| crystal | symmetry | system | method | result |
|---|---|---|---|---|
| Y2C3N6 | C2/m | -1.5% biaxial strain in the (001) plane | HSE | longest C bond length in the first coordination shell 1.238 Å; lattice strain Δd/d0 of the (001) planes 0.537 % |
| Mn5FeC2 | Pmn21 | - | r²SCAN | longest C bond length in the first coordination shell 2.003 Å |